Simulation summary

monoclinic BaPdP₂O₈ [C2/m], for T = 300 K / DFT-r2SCAN / isochoric heat capacity Cv: 2.06 MJ/(m³ K)
rhombohedral SrHf₄As₆O₂₄ [R3̄], for T = 300 K / DFT-r2SCAN / isochoric heat capacity Cv: 1.92 MJ/(m³ K)
ScP3O9 [Cc], at 300 K / DFT-r2SCAN / isochoric heat capacity Cv: 1.94 MJ/(m³ K)
rhombohedral Fe₂S₃O₁₂ [R3̄], for T = 300 K / r2SCAN+U / isochoric heat capacity Cv: 2.05 MJ/(m³ K)
monoclinic La₂C₃N₆ [C2/m], for T = 300 K / DFT-r2SCAN / isochoric heat capacity Cv: 1.86 MJ/(m³ K) / size of cubic forces relative to harmonic forces in per cent for classical thermal motion: 15
monoclinic SnAl₂Ag₂S₆ [C2/m], for T = 300 K / DFT-r2SCAN / isochoric heat capacity Cv: 1.68 MJ/(m³ K) / size of cubic forces relative to harmonic forces in per cent for classical thermal motion: 17
kieserite-type ZnSeO₄·H₂O, for T = 300 K / DFT-r2SCAN / isochoric heat capacity Cv: 2.42 MJ/(m³ K)